| crystal | symmetry | method | self-consistent r2SCAN magnetocrystalline anisotropy constant K [MJ/m³] | MCA energy per magnetic atom calculated self-consistently with r²SCAN [meV] | anisotropy field μ0H_A (self-consistent r2SCAN) [T] | theoretical limit of the maximum energy product (self-consistent r2SCAN) [kJ/m³] | hardness parameter κ from self-consistent r2SCAN calculations |
|---|---|---|---|---|---|---|---|
| C15 YFe2 | Fd-3m | the calculation of magnetocrystalline anisotropy (cubic symmetry alone, to second order) | 0.00 | 0.000 | 0.0 | 0 | 0.00 |